First-principles data

With PBEsol+SOC, we obtain for ScLiZnAl (F-43m, no. 216) a unit cell volume of 251.5 Å³ and a number of atoms in the cell of 16.